Ba<sub>4</sub>Pd<sub>3</sub>Pt (Pmm2, No. 25) was studied in DFT (r2SCAN), where its sunlight absorbed by an opaque piece equals 54 %, its daylight through a 10 nm film equals 37 %, its width of hyperbolic range equals 0.00 eV and its mean interband ε2 from 800 to 2500 nm equals 22. Ca<sub>3</sub>Cu<sub>2</sub>Zn<sub>2</sub>Bi<sub>4</sub> (P-3m1, No. 164) was studied in r2SCAN+rVV10, where its sunlight absorbed by an opaque piece equals 53 %, its daylight through a 10 nm film equals 16 %, its width of hyperbolic range equals 0.00 eV and its mean interband ε2 from 800 to 2500 nm equals 3.2. Within DFT (r2SCAN), EuMn<sub>2</sub>As<sub>2</sub> (P-3m1, No. 164) is found to have a sunlight absorbed by an opaque piece of 66 %, a daylight through a 10 nm film of 41 %, a width of hyperbolic range of 0.00 eV and a mean interband ε2 from 800 to 2500 nm of 5.5.